First-principles data

PET-MAD-S 1.6 (machine-learned potential) gives La<sub>2</sub>Au<sub>4</sub>GaSb (R-3m, No. 166) a cell volume V (hexagonal axes) of 552.9 Å³ and a number of atoms in the cell of 24.
DFT-r2SCAN gives La<sub>2</sub>Be<sub>2</sub>O<sub>5</sub> (C2/c, No. 15) a cell volume V of 411.5 Å³ and a number of formula units Z of 4.
DFT-PBEsol gives MgCdZn<sub>3</sub>Te<sub>5</sub> (Cm, No. 8) a cell volume V of 602.4 Å³ and a number of formula units Z of 2.
DFT-HSE06 gives Li<sub>2</sub>FeP<sub>4</sub>O<sub>12</sub> (Pnma, No. 62) a cell volume V (76 atoms) of 902.9 Å³.
DFT-PBEsol gives La<sub>4</sub>C<sub>2</sub>N<sub>5</sub> (C2/m, No. 12) a cell volume V of 310.4 Å³ and a number of formula units Z of 2.
DFT-r2SCAN predicts that natisite-type Li<sub>2</sub>TiSiO<sub>5</sub> has a cell volume V (Z = 2) of 181.4 Å³.
DFT-r2SCAN predicts that Ni<sub>3</sub>O<sub>4</sub> (Cmmm, No. 65) has a cell volume V (Z = 2) of 131.4 Å³.
DFT-r2SCAN gives CaCuSi<sub>3</sub> (I4mm, No. 107) a cell volume V of 168.4 Å³ and a number of atoms in the cell of 10.
DFT-HSE06 predicts that Hf<sub>2</sub>N<sub>2</sub>Se (Immm, No. 71) has a cell volume V (Z = 2) of 172.7 Å³ and a volume per atom of 17.27 Å³.
rVV10 gives Sb4Se4I3Cl (Cm) a cell volume V of 785.5 Å³ and a number of atoms in the cell of 24.
DFT-r2SCAN gives CaAg<sub>3</sub>Nb<sub>11</sub>O<sub>30</sub> (R3, No. 146) a cell volume V (hexagonal axes) of 1673 Å³ and a number of atoms in the cell of 135.
r2SCAN+D3(BJ) gives K<sub>2</sub>SrTa<sub>2</sub>O<sub>7</sub> (I4/mmm, No. 139) a cell volume V of 340.9 Å³, a number of formula units Z of 2 and a volume per atom of 14.20 Å³.
DFT-r2SCAN gives CaRhFeAsP (Imm2, No. 44) a cell volume V (10 atoms) of 167.7 Å³.
DFT-r2SCAN predicts that Ca<sub>5</sub>Ge<sub>2</sub>P (Pbam, No. 55) has a cell volume V of 446.1 Å³ and a number of formula units Z of 2.
PET-OMat-S (machine-learned potential) gives rock salt SnAs a cell volume V of 194.8 Å³ and a number of formula units Z of 4.
SevenNet-l3i5 (machine-learned potential) predicts that SrZrSe<sub>2</sub> (P6<sub>3</sub>/mmc, No. 194) has a cell volume V of 199.6 Å³ and a number of formula units Z of 2.
r2SCAN+rVV10 gives BaZn2SnCl8 (P-3) a cell volume V of 322.0 Å³ and a number of atoms in the cell of 12.
DFT-PBEsol gives Ta<sub>2</sub>NbC<sub>3</sub> (P-6, No. 174) a cell volume V of 71.47 Å³ and a number of formula units Z of 1.
MACE-MPA-0 (machine-learned potential) predicts that SnGeS<sub>4</sub> (P-42c, No. 112) has a cell volume V of 319.1 Å³ and a number of atoms in the cell of 12.
DFT-r2SCAN gives LaO(O3) (Pcca) a cell volume V (20 atoms) of 286.0 Å³.
MACE-MPA-0 (machine-learned potential) predicts that LaYBiO2 (P4/mmm) has a cell volume V (Z = 2) of 220.0 Å³.
DFT-r2SCAN predicts that Zr<sub>2</sub>TaGe<sub>2</sub> (P4/mbm, No. 127) has a cell volume V of 183.7 Å³ and a number of formula units Z of 2.
LAK predicts that TlBiS<sub>2</sub> (R-3m, No. 166) has a cell volume V (hexagonal axes) of 349.9 Å³ and a number of formula units Z of 3.
DFT-r2SCAN gives Mg<sub>2</sub>Hf<sub>3</sub>Ag<sub>2</sub> (Cmmm, No. 65) a cell volume V (Z = 2) of 291.9 Å³.
DFT-r2SCAN gives LiAcPt<sub>2</sub>Sn<sub>2</sub> (P-3m1, No. 164) a cell volume V (6 atoms) of 134.9 Å³.
r2SCAN+rVV10 gives AcOBr (P4/nmm) a cell volume V (6 atoms) of 138.1 Å³.
DFT-r2SCAN predicts that Sr2CrMn2As2O2 (I4/mmm) has a cell volume V (18 atoms) of 317.3 Å³.
optB88-vdW gives MnP-type ZrTe (Pnma, No. 62) a cell volume V of 202.6 Å³ and a number of formula units Z of 4.
PET-OMat-S (machine-learned potential) gives CsCl-type SrCd a cell volume V of 67.60 Å³, a number of atoms in the cell of 2 and a volume per atom of 33.80 Å³.
PET-OMat-S (machine-learned potential) predicts that Cs<sub>2</sub>GeBr<sub>3</sub>Cl<sub>2</sub>I (Cm, No. 8) has a cell volume V of 690.3 Å³, a number of atoms in the cell of 18 and a volume per atom of 38.35 Å³.
DFT-r2SCAN predicts that CsV<sub>2</sub>SbO<sub>8</sub> (P-3, No. 147) has a cell volume V (12 atoms) of 208.9 Å³.
r2SCAN+rVV10 predicts that Ga<sub>4</sub>GeSb<sub>2</sub>Te (I-42m, No. 121) has a cell volume V of 437.8 Å³ and a number of formula units Z of 2.